Simulation summary

When K2PtSbAs in P21, monoclinic is calculated with HSE06, the calculated minimum direct band gap is 1.19 eV.

We ran r2SCAN on SrZrN2 in I-42d, tetragonal and found that its average volume per atom is 17.8 Å3/atom.